[r2SCAN with spin–orbit coupling] Cd2OSe [I-42d, tetragonal] (remark: The undoped crystal's own electrons and holes change the coefficient by 10 μV/K or more up to 10¹⁸ per cm³ at 300 K, up to 10¹⁹ at 600 K and up to 10²⁰ at 900 K, and the second set's often at heavier doping and lower temperature too. Those values, of which some even have their sign reversed, hang on the gap, and on giving electrons and holes the same relaxation time. r2SCAN usually makes a gap too narrow. HSE06 gives these bands a gap of 0.81 eV): Seebeck coefficient Sa of the undoped material at room temperature = -417 μV/K, Seebeck coefficient Sa of the undoped material at 600 K = -213 μV/K, Seebeck coefficient Sa of the undoped material at 900 K = -160 μV/K, intrinsic Seebeck coefficient along the c axis at room temperature = -297 μV/K, intrinsic Seebeck coefficient along the c axis at 600 K = -169 μV/K, intrinsic Seebeck coefficient along the c axis at 900 K = -128 μV/K
[r2SCAN with spin–orbit coupling] BaPdS2 [Cmcm] (remark: The undoped crystal's own electrons and holes change the coefficient by 10 μV/K or more up to 10¹⁸ per cm³ at 300 K, up to 10¹⁹ at 600 K and up to 10²⁰ at 900 K, and the second set's often at heavier doping and lower temperature too. Those values, of which some even have their sign reversed, hang on the gap, and on giving electrons and holes the same relaxation time. r2SCAN usually makes a gap too narrow. HSE06 gives these bands a gap of 1.19 eV): thermoelectric power of the undoped crystal at room temperature = -180 μV/K, thermoelectric power of the undoped crystal at 600 K = -118 μV/K, thermoelectric power of the undoped crystal at 900 K = -115 μV/K